{"compound": "W₂As₃", "space_group": "C2/m", "system": "start: r²SCAN", "method": "G0W0@r2SCAN", "quasiparticle weight Z at the Fermi level by G0W0 from r2SCAN": 0.72, "narrowing of the bands at the Fermi level by G0W0 from r2SCAN [%]": -1, "occupied bandwidth by G0W0 from r2SCAN [eV]": 7.38}